Computed values

crystal & space group & theory & remark & result \\
\hline
Zr3TiC2Sn2 & P3m1 & SOGGA11 & - & unit cell volume (8 atoms) 142.1 Å³ \\
Rh$_7$Zn & Fm$\bar{3}$m & r2SCAN+D3(BJ)-ATM+SOC & - & volume of the conventional unit cell (32 atoms) 434.8 Å³ \\
Sn$_2$OF$_2$ & C2/m & rev-vdW-DF2 & - & conventional cell volume (20 atoms) 373.4 Å³ \\
Cs$_2$B$_{12}$H$_{12}$ & Fm$\bar{3}$ & r²SCAN & - & unit cell volume 1431 Å³; number of atoms in the cell 104 \\
SnPtSe4 & C2/m & PBE+D3(BJ) & - & unit cell volume (12 atoms) 274.7 Å³; volume per atom 22.89 Å³ \\
ZrGeO$_4$ & Cmmm & LDA & - & volume of the unit cell (12 atoms) 129.8 Å³ \\
W$_2$Nb$_2$Si$_3$Ge & Pmm2 & MS2 & - & unit-cell volume 123.0 Å³; number of atoms in the cell 8 \\
Tl$_2$AgBiF$_6$ & P2$_1$/c & r²SCAN & - & cell volume V 379.4 Å³; number of atoms in the cell 20 \\
V$_6$CrGa & Pm$\bar{3}$ & r²SCAN & - & unit-cell volume 105.8 Å³; number of atoms in the cell 8; volume per atom 13.23 Å³ \\
InGa$_3$As$_2$Sb$_2$ & R3m & GGA-PBEsol & - & conventional cell volume (hexagonal axes) 647.3 Å³; number of atoms in the cell 24; volume per atom 26.97 Å³ \\
Ti6FeCo3Zn2 & I4mm & r²SCAN & doubtful & unit cell volume 336.4 Å³; number of atoms in the cell 24 \\
PtRhCuAl & P4$_2$/mmc & HSE & - & conventional cell volume 106.3 Å³; number of formula units Z 2 \\
Sc$_2$ZrTlP$_2$S$_2$ & P6$_3$/mmc & r²SCAN & - & conventional cell volume (16 atoms) 333.0 Å³ \\
AcFeNi$_2$ & R$\bar{3}$m & GGA-PBEsol & - & volume of the conventional unit cell (hexagonal axes, Z = 3) 217.4 Å³; volume per atom 18.12 Å³ \\
FrInTe$_2$ & P6$_3$/mmc & LDA & - & unit cell volume 287.1 Å³; number of formula units Z 2 \\
MgAl & Fd$\bar{3}$m & PET-OMat-S (machine-learned potential) & - & unit-cell volume (Z = 8) 311.6 Å³ \\
La2SnI2 & P-3m1 & r2SCAN+rVV10 & - & cell volume V (Z = 1) 201.4 Å³ \\
YSc2As3 & I4/mmm & PET-OMAD-S (machine-learned potential) & - & unit cell volume (Z = 2) 255.2 Å³ \\
Mg2Zn2SiGeO8 & Cm & GGA-PBEsol & - & cell volume V 320.6 Å³; number of atoms in the cell 28; volume per atom 11.45 Å³ \\
Cu2CdGeSe3Te & Cm & GGA-PBEsol & - & volume of the conventional unit cell (Z = 2) 382.1 Å³; volume per atom 23.88 Å³ \\
BiAlS$_3$ & R3c & PBEsol+D3 & - & volume of the unit cell (hexagonal axes) 617.6 Å³; number of atoms in the cell 30 \\
hexagonal Gd$_2$O$_3$ & P$\bar{3}$m1 & GGA-PBEsol & - & unit cell volume 69.37 Å³; number of atoms in the cell 5 \\
CdCu$_8$ & I4/mmm & r2SCAN+SOC & - & conventional cell volume (Z = 2) 222.7 Å³ \\
Hf$_3$ZrC$_2$N$_2$ & P$\bar{6}$m2 & SG4 & - & unit cell volume 95.24 Å³; number of atoms in the cell 8; volume per atom 11.91 Å³ \\
TiCo5 & F-43m & SevenNet-l3i5 (machine-learned potential) & - & conventional cell volume (24 atoms) 291.1 Å³ \\
Na$_2$LiScH$_6$ & R3 & r²SCAN & - & cell volume (hexagonal axes, 30 atoms) 357.9 Å³ \\
Pt$_2$RhCo$_4$Ni & P4/mmm & rVV10 & - & unit cell volume (8 atoms) 104.1 Å³ \\
In$_3$GaAl$_2$Te$_6$ & Cm & rev-vdW-DF2 & - & unit cell volume (24 atoms) 799.0 Å³ \\
theta-TaN & P$\bar{6}$m2 & r²SCAN & - & conventional cell volume (2 atoms) 21.63 Å³ \\
AgSi$_4$ & Fmmm & MACE-MPA-0 (machine-learned potential) & doubtful: it relaxed to a cell whose proportions differ from the given one's by over 8% & conventional cell volume (20 atoms) 360.4 Å³ \\
Ru$_4$PtAl$_5$ & P4/mmm & r²SCAN & - & volume of the conventional unit cell 134.3 Å³; number of formula units Z 1 \\
BeAlB & F$\bar{4}$3m & GGA-PBEsol & - & volume of the conventional unit cell (12 atoms) 120.7 Å³ \\